Computed values

HSE06 gives Pt-site Sm in Pt3 Rb2 S4 in Fmmm (site 8e at 0.25 0.25 0) (remark: 4f levels left out) a donor level (0/+) above Ev of 1.56 eV and a donor level (0/+) below Ec of 0.81 eV. HSE06 predicts that Ca vacancy in Ca3Cu2Zn2As4 in P-3m1 (site 2c at 0 0 0.27) has an acceptor level (-/0) above Ev of 0.00 eV, an acceptor level (-/0) below Ec of 0.67 eV, a double acceptor level (2-/-) above Ev of 0.04 eV and a double acceptor level (2-/-) below Ec of 0.63 eV. r²SCAN+rVV10 with HSE06 band edges predicts that the point defect V(S) in trigonal Mo2SeS3 in P3m1 (1b position, fractional coordinates 1/3, 2/3, 0.88) has an acceptor level (-/0) above Ev of 0.82 eV and an acceptor level (-/0) below Ec of 0.35 eV. r²SCAN with HSE06 band edges gives the point defect Sb(Sn) in wurtz-stannite SnCdCu2S4 a donor level (0/+) above Ev of 0.68 eV, a donor level (0/+) below Ec of 0.45 eV, an acceptor level (-/0) above Ev of 0.75 eV and an acceptor level (-/0) below Ec of 0.38 eV. PBE0 predicts that the Ta(Hf)–Al(Hf) pair in orthorhombic HfO2 in Pca21 has a double donor level (+/2+) above Ev of 0.76 eV, a donor level (0/+) above Ev of 1.26 eV, an acceptor level (-/0) above Ev of 5.38 eV and a double acceptor level (2-/-) above Ev of 5.74 eV. HSE06 gives the point defect As(Te) in beta-GaTe an acceptor level (-/0) above Ev of 0.04 eV and an acceptor level (-/0) below Ec of 0.86 eV. r²SCAN+rVV10 with HSE06 band edges gives the point defect Sb(Sn) in orthorhombic Sn2Ca5As6 in Pbam a donor level (0/+) above Ev of 0.50 eV, a donor level (0/+) below Ec of 0.30 eV, an acceptor level (-/0) above Ev of 0.73 eV and an acceptor level (-/0) below Ec of 0.07 eV. r²SCAN with HSE06 band edges gives the point defect V(Sb) in tetragonal MgSrSbF in P4/nmm a double donor level (+/2+) above Ev of 0.21 eV, a double donor level (+/2+) below Ec of 1.48 eV, a donor level (0/+) above Ev of 1.46 eV and a donor level (0/+) below Ec of 0.23 eV. r²SCAN predicts that F on C's site next to a vacancy of Si in 4H-SiC in P63mc has a double donor level (+/2+) above Ev of 0.33 eV, a donor level (0/+) above Ev of 1.34 eV, an acceptor level (-/0) above Ev of 1.70 eV, a double acceptor level (2-/-) above Ev of 2.23 eV and a triple acceptor level (3-/2-) above Ev of 2.49 eV. r²SCAN with HSE06 band edges predicts that N on Se's site in marcasite-type FeSe2 in Pnnm (remark: further charges may be stable) has a donor level (0/+) above Ev of 0.67 eV, a donor level (0/+) below Ec of 0.92 eV, an acceptor level (-/0) above Ev of 0.94 eV and an acceptor level (-/0) below Ec of 0.65 eV. r²SCAN+rVV10 with HSE06 band edges predicts that the point defect Zr(Sc) in monoclinic ScTbRb2Te4 in P2/m (remark: 4f levels left out) has a donor level (0/+) above Ev of 1.12 eV, a donor level (0/+) below Ec of 0.59 eV, an acceptor level (-/0) above Ev of 1.64 eV and an acceptor level (-/0) below Ec of 0.07 eV. HSE06 predicts that the point defect V(Y) in rhombohedral IrY3O6 in R-3 (remark: further charges may be stable) has a double acceptor level (2-/-) above Ev of 1.14 eV, a double acceptor level (2-/-) below Ec of 2.71 eV, a triple acceptor level (3-/2-) above Ev of 1.53 eV and a triple acceptor level (3-/2-) below Ec of 2.32 eV. PBE0 predicts that the La(Zr)–F(O) pair in tetragonal ZrSiO4 in I41/amd has a donor level (0/+) above Ev of 0.62 eV. r²SCAN predicts that the point defect F(Te) in zinc-blende CdTe has a transition level (-/+) above Ev of 1.08 eV. r²SCAN with HSE06 band edges predicts that interstitial H in karrooite (MgTi2O5) in Cmcm (remark: further charges may be stable) has a donor level (0/+) above Ev of 3.85 eV and a donor level (0/+) below Ec of 0.63 eV. r²SCAN predicts that the point defect I(O) in non-crystalline Al40O60 (at.%) (averaged over sites) (remark: the same calculation in HSE06 failed its lab check; a learned potential made the glass) has a donor level (0/+) above Ev of 4.20 eV, an acceptor level (-/0) above Ev of 3.56 eV and a transition level (-/+) above Ev of 3.88 eV. HSE06 predicts that the point defect N(S) in tetragonal Mg5SeS4 in I4/mmm (4e site (0, 0, 0.3)) (remark: further charges may be stable) has a transition level (-/+) above Ev of 0.44 eV and a transition level (-/+) below Ec of 3.07 eV. HSE06 predicts that the point defect Gd(Pb) in galena (PbS) (remark: further charges may be stable; 4f levels left out) has a donor level (0/+) above Ev of 0.81 eV and a donor level (0/+) below Ec of 0.00 eV. r²SCAN with HSE06 band edges gives Li on Be's site in Ag2BeGeS4 in I-4 an acceptor level (-/0) above Ev of 0.20 eV and an acceptor level (-/0) below Ec of 2.46 eV. r²SCAN with HSE06 band edges predicts that the point defect Cu(i) in orthorhombic Si2CN4 in Aea2 (remark: further charges may be stable) has a double donor level (+/2+) above Ev of 0.50 eV, a double donor level (+/2+) below Ec of 5.27 eV, a transition level (-/+) above Ev of 3.62 eV, a transition level (-/+) below Ec of 2.15 eV, a transition level (3-/-) above Ev of 5.00 eV and a transition level (3-/-) below Ec of 0.77 eV. r²SCAN+rVV10 with HSE06 band edges gives the point defect Mg(Sb) in monoclinic Sb2Se3 in C2/m (on the 4i (0.3, 0, 0.86) site) an acceptor level (-/0) above Ev of 0.00 eV and an acceptor level (-/0) below Ec of 0.83 eV. HSE06 gives the Ti(Hf)–La(Hf) pair in ZrHfO4 in Pc (ordered arrangement of the alloy atoms) (remark: the host may rearrange around La_Hf–Ti_Hf(+1); the host may rearrange around La_Hf–Ti_Hf(+2)) a double donor level (+/2+) above Ev of 0.50 eV and a double donor level (+/2+) below Ec of 5.09 eV. r²SCAN with HSE06 band edges gives the point defect V(Te) in tetragonal SrTe3O8 in P42/m (Wyckoff 4j, x = 0.44, y = 0.22, z = 0) (remark: further charges may be stable) a double acceptor level (2-/-) above Ev of 1.14 eV, a double acceptor level (2-/-) below Ec of 2.58 eV, a triple acceptor level (3-/2-) above Ev of 1.69 eV, a triple acceptor level (3-/2-) below Ec of 2.04 eV, a transition level (4-/3-) above Ev of 1.78 eV and a transition level (4-/3-) below Ec of 1.94 eV. HSE06 predicts that the point defect Tl(Zr) in non-crystalline Zr33.33O66.67 (at.%) (averaged over sites) (remark: this method failed its lab check; a learned potential made the glass) has a transition level (3-/-) above Ev of 3.25 eV and a transition level (3-/-) below Ec of 1.96 eV.